Computed values

tetragonal LaFe<sub>4</sub>Ge<sub>6</sub> (I-42m)
functional: r2SCAN
closest Fe–Ge contact distance: 2.32 Å
closest La–Ge contact distance: 3.14 Å